Simulation summary

## 6H-SiC(000-1)–ErGa2 interface
r2SCAN with HSE06 band edges results
remark: this method failed its lab check; 4f levels left out
electron barrier: 1.74 eV
hole barrier: 1.17 eV